Computed values

crystal; symmetry; case; method; remark; result
monoclinic HgAg₂GeTe₂S₂; C2; Ag self-interstitial; a hydrogen-like model (on r2SCAN+rVV10's band mass); a hydrogen-like estimate; "donor level below the CBM 0.01 eV; distance of the deepest charge transition level from the closer band edge 0.01 eV"
(011̄5) rhombohedral SrMgFe₂Ti₂P₆O₂₄ surface; R3; -; r2SCAN+U; perhaps lowered by a distortion; surface energy γ 0.74 J/m2
trigonal RhKTe₂; P3̄m1; -; LDA; doubtful: it includes the strain energy of another functional's geometry; formation energy per atom -0.64 eV per atom
trigonal Zr₂HfC₃; P3m1; (0001)-plane biaxial strain: +1.6%, cell clamped out of plane; r²SCAN; -; calculated band gap 0.65 eV
tetragonal Sc₂Cu₂Sr₃O₅S₂; I4/mmm; hole carriers; r2SCAN with spin–orbit coupling; -; "thermopower at 600 K for a doping level of 1e+18 cm⁻³ 694 uV/K; thermopower at 600 K for a doping level of 1e+19 cm⁻³ 496 uV/K; thermopower at 600 K for a doping level of 1e+20 cm⁻³ 298 uV/K; thermopower at 600 K for a doping level of 1e+21 cm⁻³ 106 uV/K"
rhombohedral Ba₃BiB₃O₉; R3̄; at 300 kelvin; r²SCAN; -; "κ_L along a in a single 100 nm grain 0.80 W/m·K; κ_L ∥ b (within one 100 nm grain) 0.80 W/m·K; single-grain lattice thermal conductivity κ_l (c axis, 100 nm grain) 1.1 W/m·K"
hexagonal Al₃Hf₅N; P6₃/mcm; neutral Hf vacancy, Wyckoff position 4d (1/3, 2/3, 0), Hf-rich conditions; r²SCAN; -; energy of formation with atoms fixed at their unrelaxed positions 2.99 eV
triclinic Sn₅Mg₃O₁₃; P1̄; -; BEEF-vdW; -; "mass per unit volume 5.64 g cm⁻³; energy relative to competing phases 45 meV per atom"
C15 Mn₂Tb; Fd3̄m; -; r²SCAN; -; total magnetization excluding 4f moments 0.00 μB per formula unit
rhombohedral Ca₃Al₂Se₆O₁₈; R3̄c; -; HSE06; -; "calculated smallest direct gap 5.36 eV; calculated SOC-corrected band gap 5.31 eV"
tetragonal Al₂SiS; I4̄2d; -; GGA-PBEsol; -; formation energy per atom -0.34 eV per atom
YZnAsO; P4/nmm; N on O's site; HSE06; -; "charge-state transition level (0/-) referenced to the VBM 0.00 eV; charge-state transition level (0/-) under the CBM 1.79 eV"
monoclinic CoMgCuF₆; C2/c; -; r2SCAN+U; -; "energy above the convex hull 59 meV per atom; mass per unit volume 4.32 g cm⁻³"
tetragonal MgPu₂Ge₂; P4/mbm; -; r²SCAN; -; "Ge 4p orbital occupancy per atom 2.9; barycentre of the filled part of the Ge 4p band referenced to the Fermi energy -2.29 eV"
(110) monoclinic Ti₃Ca₂O₈ surface; C2/m; O-terminated, with O and CaTi beneath; r²SCAN; -; change in distance of the outermost O atoms from the slab midplane on relaxation -0.13 Å
B4 zinc oxide; -; O vacancy neighboring N incorporated on the O sublattice; r²SCAN; -; "binding energy for N_O⁰ + V_O²⁺ -> (N_O-V_O)²⁺ (isolated defects minus complex) 0.26 eV; binding energy for N_O⁻ + V_O²⁺ -> (N_O-V_O)⁺ (isolated defects minus complex) 1.04 eV; binding energy for N_O⁻ + V_O⁰ -> (N_O-V_O)⁻ (isolated defects minus complex) 0.09 eV"
O3-type Ni₂BiNa₃O₆; -; double counting: following, bands: r2scan, kelvin: 600; r2SCAN+DMFT at 600 K, paramagnetic; -; "calculated energy gap of the paramagnetic state from dynamical mean-field theory 2.3 eV; largest dynamically screened local magnetic moment along a single axis in the paramagnetic phase (DMFT) 1.89 Bohr magnetons; largest DMFT instantaneous local moment m_inst along the spin quantisation axis 1.92 Bohr magnetons"
orthorhombic GaAgCa₂F₈; Cmmm; -; r²SCAN; -; volume per atom 14.6 Å³ per atom
trigonal calcium orthogermanate; P3̄m1; -; HSE06; -; calculated band gap 4.94 eV
trigonal Rh₉La₃B₂As; P3̄m1; -; r²SCAN; -; "elastic constant C11 198 GPa; elastic constant C12 140 GPa; elastic constant C13 151 GPa; elastic constant C33 183 GPa; elastic constant C44 66.1 GPa; elastic constant C14 -41.1 GPa"
α-WB; I41/amd; at 600 K; r²SCAN; "metallic, and in good metals electrons carry most of the heat; by r2SCAN, their part is 49 W/(m K) at 300 K; the lattice part leaves out scattering by electrons, so may be too high"; "lattice thermal conductivity 12 W/m·K; isotopically pure lattice thermal conductivity 12 W/m·K; κ_ph with boundary scattering for 100 nm grains 8.3 W/m·K; lattice thermal diffusivity 3.3 mm²/s; constant-volume volumetric heat capacity ρc_v 3.69 MJ/(m³ K); specific-heat-weighted anharmonic phonon linewidth in percent of frequency 2.2"
tetragonal HgAg₂GeTe₄; I4̄; biaxially strained by +1.5% in the (001) plane; LDA; -; "elastic strain energy 1.665 meV per atom; avg. in-plane stress (+ = tension) 0.606 GPa"
triclinic CsHS₂O₇; P1̄; -; r²SCAN; -; "average phonon frequency of the Cs atoms 54 cm^-1; average phonon frequency of the H atoms 1565 cm^-1; average phonon frequency of the S atoms 656 cm^-1; average phonon frequency of the O atoms 503 cm^-1"
trigonal BiBaAsO₆; P312; at 300 kelvin; r²SCAN; -; "phonon thermal conductivity along the a axis 5.4 W/m·K; κ_L,b 5.4 W/m·K; κ_ph ∥ c 3.4 W/m·K"
tetragonal Ga₅CuY; P4/mmm; -; mBEEF; -; volume per atom 17.7 Å³ per atom
trigonal Zn₈SSe₇; P3m1; neutral Se vacancy (site 5 of 7), 48-atom supercell; MS0; -; "calculated maximum gap around the Fermi energy 1.708 eV; calculated energy gap between occupied and unoccupied states 1.708 eV"
HfGe2; Cmcm; -; r²SCAN; -; "TCR at room temperature 0.36 % per K; volume resistivity at 77 K 4.0 μΩ cm; electrical resistivity ρ at room temperature of a 8 nm wire oriented along the most favourable of the three axes 38 μΩ cm; current-weighted electron mean free path at room temperature 9.6 nm; Drude relaxation time at room temperature 12 fs; electronic heat conductivity λ_e at room temperature by the Wiedemann–Franz–Lorenz law 28 W/m·K"
rhombohedral TlCdAs₃O₆; R3; -; AM05; -; "mean clamped-ion dielectric constant 3.908; mean long-wavelength refractive index 1.977; signed birefringence (n_ε − n_ω) 0.017"
Y3Ge2S; Immm; -; r²SCAN; -; "unscreened free-carrier plasma energy ħω_p 3.52 eV; minimum unscreened plasma energy over polarizations 2.77 eV; lowest plasmon frequency 15.89 eV; opaque-surface solar absorptance α_sol 55 %; fraction of daylight transmitted by a 10-nm-thick film 48 %; bandwidth of hyperbolic dispersion 0.00 eV"
orthorhombic NaMoO₈P₂; P2₁2₁2₁; -; r2SCAN+U shifted to the HSE06 gap; -; "refractive index along the a axis at 589 nm 1.77; index of refraction along b at a wavelength of 589 nm 1.87; refractive index along the c axis at 589 nm 1.78"
a-NiZrTi (atomic ratio Ni:Zr:Ti = 64:19:17); -; -; r²SCAN; "a learned potential made the glass; some cells are partly ordered; this method failed its lab check"; κ_total(600 K) 9.38 W/m·K
Sr4Nb3O10; I4/mmm; -; r²SCAN; -; magnetization M 0.00 μB/atom